Simulation summary

Bi1 Sb1 Sn1 Te4 (space group R3m, No. 160) was studied in rev-vdW-DF2, where its unit-cell volume (hexagonal axes) equals 700.9 Å³, its number of formula units Z equals 3 and its volume per atom equals 33.38 Å³.
Within DFT (r2SCAN), Mn1 Ni2 V1 (space group P4/mmm, No. 123) is found to have a unit-cell volume (4 atoms) of 46.72 Å³.
B2 N1 P1 (space group P3m1, No. 156) was studied in MACE-MPA-0 (machine-learned potential), where its unit-cell volume equals 36.26 Å³, its number of formula units Z equals 1 and its volume per atom equals 9.066 Å³.
B2 nickel monoaluminide was studied in vdW-DF-cx, where its unit-cell volume (Z = 1) equals 23.63 Å³.
Within DFT (PBEsol), Be2 Ca1 P2 (space group P-3m1, No. 164) is found to have a unit-cell volume of 78.03 Å³ and a number of atoms in the cell of 5.
Within AM05, Ba1 In2 La2 S7 (space group Pbam, No. 55) is found to have a unit-cell volume (Z = 2) of 576.2 Å³ and a volume per atom of 24.01 Å³.
Within DFT (r2SCAN), ordered Ta0.5Nb0.5O2 (space group Pc, No. 7) is found to have a unit-cell volume (12 atoms) of 140.4 Å³.
Within r²SCAN+rVV10, Au1 Bi1 Ca1 (space group P63/mmc, No. 194) is found to have a unit-cell volume of 160.3 Å³ and a number of formula units Z of 2.
Al4 Ba1 Ga3 (space group P4/mmm, No. 123) was studied in r²SCAN+D4, where its unit-cell volume (8 atoms) equals 165.8 Å³.
monoclinic ZrO2 (space group P21/c) was studied in PET-OMat-S (machine-learned potential), where its unit-cell volume equals 144.5 Å³, its number of atoms in the cell equals 12 and its volume per atom equals 12.04 Å³.
Ag2 Al2 S3 Te1 (space group C2, No. 5) was studied in DFT (r2SCAN), where its unit-cell volume equals 373.4 Å³ and its number of formula units Z equals 2.
Within DFT (r2SCAN), ordered Mg0.5Zn1.5Ir (space group Cmmm, No. 65) is found to have a unit-cell volume (12 atoms) of 171.6 Å³.
Within DFT (PBEsol), Si1 V5 (space group Cmmm, No. 65) is found to have a unit-cell volume (Z = 2) of 153.1 Å³ and a volume per atom of 12.76 Å³.
Within DFT-LDA, Hg4 S3 Te1 (space group P-43m, No. 215) is found to have a unit-cell volume of 213.5 Å³ and a number of formula units Z of 1.
C1 Ge1 Si2 (space group I-42d, No. 122) was studied in MACE-MPA-0 (machine-learned potential), where its unit-cell volume (Z = 4) equals 241.0 Å³.
Al2 Cd1 Ge1 N4 (space group Pmn21, No. 31) was studied in DFT (r2SCAN), where its unit-cell volume equals 187.2 Å³ and its number of atoms in the cell equals 16.
Within DFT (PBEsol), Cu2 O1 Rb2 Se1 (space group Amm2, No. 38) is found to have a unit-cell volume of 334.7 Å³ and a number of atoms in the cell of 12.
Ca2NiRhSn2 (space group Pmc21) was studied in DFT (r2SCAN), where its unit-cell volume (Z = 2) equals 256.1 Å³ and its volume per atom equals 21.34 Å³.
Within vdW-DF-cx, As1 Ba1 Br1 Mg1 (space group P4/nmm, No. 129) is found to have a unit-cell volume (Z = 2) of 227.8 Å³.
Within DFT (r2SCAN), Ga6 Pt7 Sc4 (space group R-3m, No. 166) is found to have a unit-cell volume (hexagonal axes, Z = 3) of 901.7 Å³ and a volume per atom of 17.68 Å³.
Within PBE+SOC, ordered Sn0.25Si0.75 (space group P3m1, No. 156) is found to have a unit-cell volume of 96.09 Å³, a number of atoms in the cell of 4 and a volume per atom of 24.02 Å³.
Within DFT (PBE), B2 Ni1 Sc2 (space group Pmmm, No. 47) is found to have a unit-cell volume (10 atoms) of 124.3 Å³.
Within DFT (r2SCAN), Au4 Cd3 Nb2 (space group P-3m1, No. 164) is found to have a unit-cell volume (9 atoms) of 166.5 Å³ and a volume per atom of 18.50 Å³.
As1 Bi1 Te3 (space group P21/m, No. 11) was studied in DFT (r2SCAN), where its unit-cell volume equals 339.7 Å³, its number of formula units Z equals 2 and its volume per atom equals 33.97 Å³.